| Crystal | Space group | Method | Result |
|---|---|---|---|
| Sc2Pd3Ag3 | P63/mmc | r²SCAN | elastic modulus c11 173 GPa; elastic modulus c12 113 GPa; elastic modulus c13 93.6 GPa; elastic modulus c33 221 GPa; elastic modulus c44 43.9 GPa |
| SrCr2P2 | I4/mmm | r²SCAN | elastic modulus c11 127 GPa; elastic modulus c12 29.3 GPa; elastic modulus c13 45.4 GPa; elastic modulus c33 90.5 GPa; elastic modulus c44 38.8 GPa; elastic modulus c66 44.3 GPa |
| BAsO3 | P-1 | r2SCAN+rVV10 | elastic modulus c11 150 GPa; elastic modulus c12 13.6 GPa; elastic modulus c13 -2.3 GPa; elastic modulus c22 43.6 GPa; elastic modulus c23 7.6 GPa; elastic modulus c33 43.8 GPa |
| Ti3Cu2In2 | Cmmm | r²SCAN | elastic modulus c44 37.2 GPa; elastic modulus c55 55.4 GPa; elastic modulus c66 71.6 GPa |